First-principles data

Q: What does r2SCAN+U give for rhombohedral Mg7NiMn6O14 (R-3)?
A: The volume of the conventional unit cell (hexagonal axes) is 841.7 Å³, the number of atoms in the cell is 84 and the volume per atom is 10.02 Å³.

Task: estimate the PBE0 result for trigonal Sc4In2O9 (P-3c1).
Answer: unit-cell volume (Z = 2) 359.1 Å³ and volume per atom 11.97 Å³

Q: What does DFT (r2SCAN) give for hexagonal RaBaSn2O6 (P-6m2)?
A: The unit cell volume (30 atoms) is 448.5 Å³ and the volume per atom is 14.95 Å³.

Q: What does DFT (LDA) give for zinc-blende GaSb?
A: The volume of the unit cell is 222.2 Å³, the number of atoms in the cell is 8 and the volume per atom is 27.78 Å³.

Task: estimate the DFT-PBEsol result for tetragonal Ga2PN (P4/mmm).
Answer: conventional cell volume 52.99 Å³, number of atoms in the cell 4 and volume per atom 13.25 Å³

Q: What does r2SCAN+rVV10 give for tetragonal NaAgI2 (I-42d)?
A: The unit cell volume (Z = 4) is 549.1 Å³.

Task: estimate the DFT (r2SCAN) result for orthorhombic Gd3ScO6 (Cmc21).
Answer: unit-cell volume (40 atoms) 562.4 Å³

Q: What does r2SCANh give for orthorhombic Ag3PSe4 (Pmn21)?
A: The unit-cell volume (16 atoms) is 391.7 Å³ and the volume per atom is 24.48 Å³.